DFT results

Within optB88-vdW, Pt6GaSb (Fm-3m) is found to have a DOS near E$_{F}$ (about ±0.2 eV) of 0.456 states/eV per atom.

Within rVV10, ZnCoSe2 (P-4m2) (remark: not the ground state) is found to have a DOS near E$_{F}$ (about ±0.2 eV) of 0.587 states/eV per atom, an average band velocity magnitude at E$_{F}$ of 2.494 10⁵ m/s, a spin polarization P close to the Fermi level of -3.83 %, a G$_{H}$ of 13.49 GPa, a Young's modulus (Voigt–Reuss–Hill average) of 34.47 GPa and an elastic stiffness c11 of 65.92 GPa.

Within r²SCAN, LaRuSi$_{2}$(010) surface (P2$_{1}$/m, monoclinic) (t$_{film}$ = 8.2 Å) is found to have a DOS near E$_{F}$ (about ±0.2 eV) of 0.499 states/eV per atom.

Within r²SCAN, YAsTe (P4/nmm, tetragonal) is found to have a DOS near E$_{F}$ (about ±0.2 eV) of 0.337 states/eV per atom.

Within GGA-PBEsol, Zn$_{3}$Al (C2/m, monoclinic) ((010)-plane biaxial strain: +1%) is found to have a DOS near E$_{F}$ (about ±0.2 eV) of 0.293 states/eV per atom and an average band velocity magnitude at E$_{F}$ of 13.39 10⁵ m/s.

Within SOGGA11, Fe$_{6}$ZnSi (P4/mmm, tetragonal) is found to have a DOS near E$_{F}$ (about ±0.2 eV) of 0.925 states/eV per atom, a spin polarization P close to the Fermi level of -33.07 % and a largest single-site spin moment (m$_{max}$) of 2.499 Bohr magnetons.

SrAg2Cu (R3m) was studied in vdW-DF-cx, where its DOS near E$_{F}$ (about ±0.2 eV) equals 0.376 states/eV per atom and its average band velocity magnitude at E$_{F}$ equals 7.736 10⁵ m/s.

Within GGA-PBEsol, ordered Si$_{2.5}$Ge$_{1.5}$C (Cm, monoclinic) is found to have a DOS near E$_{F}$ (about ±0.2 eV) of 0.095 states/eV per atom.

Within SOGGA11, Mg$_{5}$Hf$_{3}$ (I4/mmm, tetragonal) is found to have a DOS near E$_{F}$ (about ±0.2 eV) of 0.990 states/eV per atom.

Within LDA, MnPt$_{5}$ (Cmmm, orthorhombic) is found to have a DOS near E$_{F}$ (about ±0.2 eV) of 1.146 states/eV per atom, a spin polarization P close to the Fermi level of 23.71 % and a largest single-site spin moment (m$_{max}$) of 3.632 Bohr magnetons.

V$_{3}$Ag (Pm-3m, cubic) (at a pressure of 7.5 GPa) was studied in GGA-PBEsol, where its DOS near E$_{F}$ (about ±0.2 eV) equals 1.578 states/eV per atom and its average band velocity magnitude at E$_{F}$ equals 2.537 10⁵ m/s.

RuCoNi (I4mm) was studied in r2SCAN+rVV10, where its DOS near E$_{F}$ (about ±0.2 eV) equals 1.074 states/eV per atom, its average band velocity magnitude at E$_{F}$ equals 3.342 10⁵ m/s, its spin polarization P close to the Fermi level equals -13.82 % and its largest single-site spin moment (m$_{max}$) equals 1.997 Bohr magnetons.